DFT results

intermetallic CaPb$_{5}$ (P-3m1), (0001) slab
functional: r2SCAN
γ$_{surf}$: 0.37 J/m^2

MnLaSbO (P4/nmm), (110) slab, outermost layer a half layer of MnO, subsurface LaSb
functional: r2SCAN
γ$_{surf}$: 1.25 J/m^2

intermetallic La$_{3}$Rh$_{2}$NiSn$_{3}$ (P-62m), (10-10) slab, 12.9 Å slab
functional: PET-OMat-S (machine-learned potential)
γ$_{surf}$: 0.91 J/m^2

Ra3Sb2O8 (R-3m), (11-20) surface
functional: r2SCAN
γ$_{surf}$: 0.60 J/m^2

intermetallic MgTiPd$_{2}$ (Fm-3m), (221) slab
functional: r2SCAN
γ$_{surf}$: 1.54 J/m^2

GeO2 (Pna21), (100) surface, 5.2 Å film
functional: r2SCAN
γ$_{surf}$: 0.72 J/m^2

Na8Tl7Ni8CoF48 (P312), (111) surface
functional: r2SCAN
remark: may be polar
γ$_{surf}$: 0.46 J/m^2

ε-iron monosilicide, (201) slab
functional: r2SCAN
γ$_{surf}$: 2.13 J/m^2